Simulation summary

HfRu2Ti (space group Fm-3m) | r²SCAN | formation energy per atom -0.82 eV per atom
Al8Nb5O48Sr16Ta3 (space group P4/mmm) | HSE | formation energy per atom -3.13 eV per atom
CsNa3Li12Ge4O16 (space group I4/m) | r²SCAN | formation energy per atom -2.08 eV per atom
Al3As2P (space group Imm2) | MACE-MPA-0+D3(BJ) (machine-learned potential) | formation energy per atom -0.48 eV per atom
bismuth indate (space group P63/mmc) | r²SCAN | formation energy per atom -1.51 eV per atom
B3VW5 (space group Cm) | r²SCAN | formation energy per atom -0.36 eV per atom
CoCuTi2 (space group P4/mmm) | r²SCAN | formation energy per atom -0.22 eV per atom
In3PtSn2Y3 (space group P-62m) | rev-vdW-DF2 (remark: doubtful: it includes the strain energy of another functional's geometry) | formation energy per atom -0.68 eV per atom
CeNORb (space group R3m) | r²SCAN | formation energy per atom -1.89 eV per atom
InPt3Sc4 (space group P4/mmm) | r²SCAN | formation energy per atom -1.08 eV per atom
beta-gallium(II) sulfide (space group P63/mmc) | r²SCAN+rVV10 | formation energy per atom -0.77 eV per atom [measured: formation enthalpy = -50 kcal/mol (298 K)]
AgCl4LiMn (space group Imma) | r²SCAN+U | formation energy per atom -1.46 eV per atom
Au3In3Pd2 (space group P-62m) | HSE (remark: doubtful: it includes the strain energy of another functional's geometry) | formation energy per atom -0.43 eV per atom
Pb5SSe4 (space group I4/mmm) | r²SCAN | formation energy per atom -0.68 eV per atom
Pt6RhV (space group P4/mmm) | r²SCAN | formation energy per atom -0.28 eV per atom
Ga2Al4N3P3 (space group Cm) | r²SCAN | formation energy per atom -0.75 eV per atom